First-principles data

formula; space group; functional; result
trigonal In2TeO6 (indium tellurate); P321; r2SCAN+rVV10; "crystal density 6.82 g/cm3; E_hull (compound itself excluded from the hull) -91 meV per atom; energy of cohesion 4.42 eV atom⁻¹"
rhombohedral K3P7; R3m; DFT (r2SCAN); "crystal density 1.83 g/cm3; E_hull (compound itself excluded from the hull) 44 meV per atom; energy of cohesion 3.09 eV atom⁻¹"
orthorhombic InLiSe; Aem2; DFT (r2SCAN); "crystal density 4.58 g/cm3; E_hull (compound itself excluded from the hull) 140 meV per atom; energy of cohesion 2.97 eV atom⁻¹"
monoclinic Mn2CuF6; C2/m; r2SCAN+U; crystal density 4.35 g/cm3
tetragonal Bi2BaTe4; I-42d; r2SCAN+rVV10; "crystal density 7.05 g/cm3; E_hull (compound itself excluded from the hull) 105 meV per atom; energy of cohesion 3.17 eV atom⁻¹"
tetragonal FeClF2; P42/mnm; DFT (r2SCAN); "crystal density 3.56 g/cm3; E_hull (compound itself excluded from the hull) 36 meV per atom; energy of cohesion 4.01 eV atom⁻¹"
cubic Rh4Mn3Lu; Im-3m; DFT (r2SCAN); "crystal density 10.34 g/cm3; E_hull (compound itself excluded from the hull) 14 meV per atom; energy of cohesion 5.03 eV atom⁻¹; Fermi-level density of states 0.67 per eV per atom"
Ga(OH)F2; C2/c; DFT (r2SCAN); "crystal density 4.53 g/cm3; E_hull (compound itself excluded from the hull) -15 meV per atom; energy of cohesion 4.19 eV atom⁻¹"